Formula & Space group & Theory & Superconducting gap parameter Δ [meV] & Superconducting London penetration depth [nm] & Superconducting coherence length [nm] & Electronic specific heat coefficient γ including electron-phonon enhancement [mJ/(K² mol of formula units)] & Density of states at the Fermi level for both spins [per eV per atom] & Intraband plasma frequency Ω_p [eV] \\
\hline
BaAuAl2 & Cmcm & DFT-r2SCAN & 0.039 & 57 & 2400 & 5.5 & 0.42 & 4.1 \\